Simulation summary

r2SCAN meta-GGA run on orthorhombic MgSi2B12 (space group Pnma) finished: mean Bader atomic volume of magnesium = 5.3 Å^3, mean Bader atomic volume of silicon = 9.1 Å^3, mean Bader atomic volume of boron = 9.8 Å^3
r2SCAN meta-GGA run on orthorhombic MgZn (space group Cmcm) finished: mean Bader atomic volume of magnesium = 7.1 Å^3, mean Bader atomic volume of zinc = 28.4 Å^3
r2SCAN meta-GGA run on monoclinic KHS3 (space group P21) finished: mean Bader atomic volume of potassium = 21.8 Å^3, mean Bader atomic volume of hydrogen = 4.7 Å^3, mean Bader atomic volume of sulfur = 29.7 Å^3
r²SCAN+rVV10 run on C10H16ClN (space group P21) finished: mean Bader atomic volume of carbon = 10.6 Å^3, mean Bader atomic volume of hydrogen = 6.4 Å^3, mean Bader atomic volume of nitrogen = 10.7 Å^3, mean Bader atomic volume of chlorine = 35.3 Å^3
r²SCAN+rVV10 run on monoclinic RbAuScTe3 (space group P21/m) finished: mean Bader atomic volume of rubidium = 28.6 Å^3, mean Bader atomic volume of gold = 24.1 Å^3, mean Bader atomic volume of scandium = 11.6 Å^3, mean Bader atomic volume of tellurium = 42.0 Å^3
r2SCAN meta-GGA run on monoclinic La3Zn4In7 (space group C2/m) finished: mean Bader atomic volume of lanthanum = 24.5 Å^3, mean Bader atomic volume of zinc = 19.9 Å^3, mean Bader atomic volume of indium = 25.9 Å^3
r2SCAN meta-GGA run on orthorhombic Ba4CuZn3 (space group Pmm2) finished: mean Bader atomic volume of barium = 35.2 Å^3, mean Bader atomic volume of copper = 31.7 Å^3, mean Bader atomic volume of zinc = 33.5 Å^3
r2SCAN meta-GGA run on K2BiMoO4(PO4) (space group Ibca) finished: mean Bader atomic volume of potassium = 20.9 Å^3, mean Bader atomic volume of bismuth = 16.1 Å^3, mean Bader atomic volume of molybdenum = 11.6 Å^3, mean Bader atomic volume of phosphorus = 2.8 Å^3, mean Bader atomic volume of oxygen = 17.6 Å^3
r2SCAN meta-GGA run on monoclinic K4GeO3(NH2)2 (space group P21/c) finished: mean Bader atomic volume of potassium = 20.5 Å^3, mean Bader atomic volume of germanium = 8.6 Å^3, mean Bader atomic volume of oxygen = 18.7 Å^3, mean Bader atomic volume of nitrogen = 19.6 Å^3, mean Bader atomic volume of hydrogen = 4.6 Å^3
r²SCAN+rVV10 run on monoclinic CsBe2Br5 (space group C2) finished: mean Bader atomic volume of cesium = 38.0 Å^3, mean Bader atomic volume of beryllium = 2.1 Å^3, mean Bader atomic volume of bromine = 37.4 Å^3
r²SCAN+U run on trigonal CoU2O6 (space group P321) finished: mean Bader atomic volume of cobalt = 9.1 Å^3, mean Bader atomic volume of uranium = 15.5 Å^3, mean Bader atomic volume of oxygen = 13.5 Å^3
r2SCAN meta-GGA run on tetragonal Hf5MnSn2 (space group I4/mcm) finished: mean Bader atomic volume of hafnium = 17.6 Å^3, mean Bader atomic volume of manganese = 19.9 Å^3, mean Bader atomic volume of tin = 29.7 Å^3
r2SCAN meta-GGA run on cubic Sr2ZnIn (space group Fm-3m) finished: mean Bader atomic volume of strontium = 22.1 Å^3, mean Bader atomic volume of zinc = 35.8 Å^3, mean Bader atomic volume of indium = 46.8 Å^3
r²SCAN+rVV10 run on orthorhombic Y4NiTe3 (space group Cmmm) finished: mean Bader atomic volume of yttrium = 17.1 Å^3, mean Bader atomic volume of nickel = 32.0 Å^3, mean Bader atomic volume of tellurium = 40.3 Å^3
r²SCAN+rVV10 run on monoclinic AsIF8 (space group C2/c) finished: mean Bader atomic volume of arsenic = 5.1 Å^3, mean Bader atomic volume of iodine = 24.0 Å^3, mean Bader atomic volume of fluorine = 14.9 Å^3
r2SCAN meta-GGA run on YTiIr2 (space group Fm-3m) finished: mean Bader atomic volume of yttrium = 12.4 Å^3, mean Bader atomic volume of titanium = 10.1 Å^3, mean Bader atomic volume of iridium = 23.5 Å^3
r2SCAN meta-GGA run on monoclinic Sc3Pd2Ge4 (space group C2/m) finished: mean Bader atomic volume of scandium = 11.7 Å^3, mean Bader atomic volume of palladium = 19.6 Å^3, mean Bader atomic volume of germanium = 21.7 Å^3
r2SCAN meta-GGA run on Ba3Ho2WO9 (space group P-3m1) finished: mean Bader atomic volume of barium = 23.5 Å^3, mean Bader atomic volume of holmium = 12.5 Å^3, mean Bader atomic volume of tungsten = 8.5 Å^3, mean Bader atomic volume of oxygen = 14.1 Å^3
r²SCAN+rVV10 run on monoclinic LiSrYSe3 (space group C2/m) finished: mean Bader atomic volume of lithium = 4.0 Å^3, mean Bader atomic volume of strontium = 19.4 Å^3, mean Bader atomic volume of yttrium = 15.0 Å^3, mean Bader atomic volume of selenium = 37.7 Å^3
r²SCAN+U run on triclinic Ra3Ti3O8 (space group P-1) finished: mean Bader atomic volume of radium = 24.6 Å^3, mean Bader atomic volume of titanium = 9.6 Å^3, mean Bader atomic volume of oxygen = 13.2 Å^3
r2SCAN meta-GGA run on tetragonal Pt4Zn (space group I4/m) finished: mean Bader atomic volume of platinum = 16.2 Å^3, mean Bader atomic volume of zinc = 9.9 Å^3
r2SCAN meta-GGA run on rhombohedral YAu3Al7 (space group R-3c) finished: mean Bader atomic volume of yttrium = 15.7 Å^3, mean Bader atomic volume of gold = 36.3 Å^3, mean Bader atomic volume of aluminum = 10.2 Å^3
r2SCAN meta-GGA run on tetragonal CuAgAu2 (space group P4/mmm) finished: mean Bader atomic volume of copper = 11.9 Å^3, mean Bader atomic volume of silver = 15.2 Å^3, mean Bader atomic volume of gold = 18.5 Å^3
r2SCAN meta-GGA run on monoclinic Sr2PbSnO6 (space group P21/c) finished: mean Bader atomic volume of strontium = 16.3 Å^3, mean Bader atomic volume of lead = 13.4 Å^3, mean Bader atomic volume of tin = 9.8 Å^3, mean Bader atomic volume of oxygen = 14.0 Å^3